{"compound": "VO₂", "space_group": "I4̄", "method": "r²SCAN+U", "unit cell volume [Å³]": 274.0, "number of formula units Z": 4}
{"compound": "hexagonal BiNa₃", "space_group": "P6₃/mmc", "method": "MACE-MPA-0 (machine-learned potential)", "unit cell volume [Å³]": 252.6, "number of formula units Z": 2, "volume per atom [Å³]": 31.57}
{"compound": "GaCa₄Ge", "space_group": "P4/mmm", "method": "r2SCAN meta-GGA", "unit cell volume (Z = 1) [Å³]": 190.6, "volume per atom [Å³]": 31.76}
{"compound": "ScZrAsTe", "space_group": "R3m", "method": "r2SCAN meta-GGA", "unit cell volume (hexagonal axes) [Å³]": 269.5, "number of atoms in the cell": 12}
{"compound": "Ga2Al2Te3S3", "space_group": "Cm", "method": "optB86b-vdW", "unit cell volume [Å³]": 486.1, "number of atoms in the cell": 20}
{"compound": "PtMnSb", "space_group": "P4₂/mmc", "method": "MACE-MPA-0 (machine-learned potential)", "unit cell volume [Å³]": 123.6, "number of atoms in the cell": 6}
{"compound": "ordered Mg₀.₅Cd₀.₅Te", "space_group": "P4̄m2", "method": "DFT (PBEsol)", "unit cell volume [Å³]": 270.4, "number of atoms in the cell": 8}
{"compound": "PbScLi", "space_group": "P6₃/mmc", "method": "r2SCAN meta-GGA", "unit cell volume [Å³]": 125.0, "number of formula units Z": 2, "volume per atom [Å³]": 20.84}
{"compound": "Tl₃Ag₃TeSe₅", "space_group": "Cm", "method": "DFT (PBEsol)", "unit cell volume (24 atoms) [Å³]": 559.9}
{"compound": "GaInO₃", "space_group": "R3m", "method": "SevenNet-0+D3(BJ) (machine-learned potential)", "unit cell volume (hexagonal axes, 15 atoms) [Å³]": 176.6}
{"compound": "MnLiRbF₆", "space_group": "Imma", "method": "PBE+U", "unit cell volume (Z = 4) [Å³]": 548.3}
{"compound": "Zn2SSe", "space_group": "P-4m2", "method": "Stillinger-Weber (force field)", "unit cell volume [Å³]": 85.95, "number of formula units Z": 1, "volume per atom [Å³]": 21.49}
{"compound": "RuLaBa₂O₆", "space_group": "C2/m", "method": "DFT (PBE)", "unit cell volume (20 atoms) [Å³]": 318.4}
{"compound": "KC2S2", "space_group": "I4/mmm", "method": "MS0", "unit cell volume (Z = 4) [Å³]": 504.1, "volume per atom [Å³]": 25.21}
{"compound": "Au₅Mn", "space_group": "C2/m", "method": "PET-OMat-S (machine-learned potential)", "unit cell volume [Å³]": 209.7, "number of atoms in the cell": 12, "volume per atom [Å³]": 17.48}
{"compound": "CaAu₂C₄N₄", "space_group": "C2/m", "method": "r2SCAN meta-GGA", "unit cell volume (Z = 2) [Å³]": 407.9, "volume per atom [Å³]": 18.54}